{"compound": "BaVO3", "space_group": "P1", "method": "r2SCAN+U", "volume [Å³ per atom]": 13}